Simulation summary

compound, space group, system, method, remark, result
RbBiCr4O14, "P21/c, monoclinic", Cr interstitial (Cr_i), r2SCAN with HSE06 band edges, further charges may be stable, number of unpaired electrons in the +5 charge state 1; number of unpaired electrons in the +4 charge state 2; number of unpaired electrons in the +2 charge state 4
orthorhombic Ag8GeS6, -, Fe atom occupying a Ge lattice site (Fe_Ge), r2SCAN with HSE06 band edges, further charges may be stable, number of unpaired electrons in the 0 charge state 4; number of unpaired electrons in the -1 charge state 5
AgMnO4, "P21/c, monoclinic", "O vacancy (V_O), Wyckoff position 4e at (0.2, 0.65, 0.09)", r2SCAN with HSE06 band edges, further charges may be stable, number of unpaired electrons in the +2 charge state 0.00; number of unpaired electrons in the +1 charge state 1; number of unpaired electrons in the 0 charge state 0.00
delafossite CuRhO2, -, Zn atom occupying a Cu lattice site (Zn_Cu), r2SCAN with HSE06 band edges, further charges may be stable, number of unpaired electrons in the +1 charge state 0.00; number of unpaired electrons in the 0 charge state 1
beta-ThCl4, -, Cl vacancy (V_Cl), r2SCAN+rVV10 with HSE06 band edges, further charges may be stable, number of unpaired electrons in the +1 charge state 0.00; number of unpaired electrons in the 0 charge state 1
zinc-blende BP, -, P-on-B antisite defect (P_B), r2SCAN with HSE06 band edges, further charges may be stable, number of unpaired electrons in the +2 charge state 0.00; number of unpaired electrons in the +1 charge state 1; number of unpaired electrons in the 0 charge state 0.00
orthorhombic La2TiO5, -, "La vacancy (V_La), direct coordinates 0.14 0.25 0.56, Wyckoff symbol 4c", r2SCAN with HSE06 band edges, further charges may be stable, number of unpaired electrons in the +3 charge state 2; number of unpaired electrons in the +2 charge state 1; number of unpaired electrons in the 0 charge state 1; number of unpaired electrons in the -1 charge state 0.00; number of unpaired electrons in the -3 charge state 0.00
PdSeO3, P21/m, "C on O's site, site 2e at 0.29 0.25 0.94", r2SCAN+rVV10 with HSE06 band edges, further charges may be stable, number of unpaired electrons in the 0 charge state 0.00; number of unpaired electrons in the -1 charge state 1